With PET-OMat-S (machine-learned potential), we obtain for ZrMoC2 (space group R-3m) a unit cell volume (hexagonal axes) of 138.3 Å³ and a number of atoms in the cell of 12.

With r2SCAN+D4, we obtain for Si<sub>6</sub>IBr (space group P2/m, #10) a unit cell volume of 389.0 Å³ and a number of atoms in the cell of 16.

Calculations on zirconium silicon selenide (space group P4/nmm, #129) with SCAN+rVV10 yield a unit cell volume (6 atoms) of 112.4 Å³.

With HSEsol, we obtain for TiCoSn (space group F-43m) a unit cell volume of 206.3 Å³ and a number of formula units Z of 4.

With rVV10, we obtain for Pb<sub>6</sub>H<sub>18</sub>F<sub>2</sub>N<sub>2</sub>Pd (space group C2/m, #12) a unit cell volume of 882.0 Å³ and a number of formula units Z of 2.

With MACE-MPA-0 (machine-learned potential), we obtain for titanium tin oxide (TiSnO<sub>4</sub>) (space group I-4m2, #119) a unit cell volume of 156.4 Å³, a number of atoms in the cell of 12 and a volume per atom of 13.04 Å³.

Calculations on Hg<sub>2</sub>GeSiBi<sub>4</sub> (space group I-4, #82) with mBEEF yield a unit cell volume of 544.6 Å³, a number of formula units Z of 2 and a volume per atom of 34.03 Å³.

With PET-OMat-S (machine-learned potential), we obtain for ZnGeTe2 (space group P4/mmm) a unit cell volume of 102.1 Å³ and a number of formula units Z of 1.

Calculations on vacancy-ordered double perovskite Tl2ZrCl6 (space group Fm-3m) with r2SCAN+rVV10 yield a unit cell volume (36 atoms) of 976.3 Å³.

Calculations on Cu2In2SO3 (space group Cm) with PBEsol yield a unit cell volume (Z = 2) of 231.5 Å³.

With TM, we obtain for La2Hf2O7 (space group C2/m) a unit cell volume (22 atoms) of 392.7 Å³ and a volume per atom of 17.85 Å³.

With PET-OMAD-S (machine-learned potential), we obtain for Sn2GeSi (space group C2/m) a unit cell volume of 441.0 Å³ and a number of atoms in the cell of 16.